compound; symmetry; system; functional; remark; ΔE_f [eV atom⁻¹]
HfSTe; P63mc, hexagonal; -; RPA@r2SCAN; doubtful: it includes the strain energy of another functional's geometry; -1.34
TiPaBr6; C2/m, monoclinic; -; r2SCAN+U+rVV10; -; -1.58
Pd6MgCa5; Immm, orthorhombic; -; r²SCAN; -; -0.64
Mo2ZnC; R3m; -; RPA@r2SCAN; -; -0.04
Mn3Cd2O8; C2/m, monoclinic; -; r2SCAN+U; -; -1.76
NiCoPt10; P2/m, monoclinic; -; HSE06; not the ground state; -0.17
MgGd2SiO6; P21/c, monoclinic; -; r²SCAN; -; -3.40
CoReB4; Pmma, orthorhombic; -; GGA-PBEsol; -; -0.28
Mg0.25Zn0.75GeO3; R-3, rhombohedral; random solid solution; r²SCAN; -; -1.90
TaCa2N3; Cmc21, orthorhombic; -; r²SCAN; -; -1.48
Bi2SnRh3; Cmcm, orthorhombic; -; r²SCAN; -; -0.28
MnY7Br12; R-3, rhombohedral; -; r2SCAN+rVV10; -; -1.73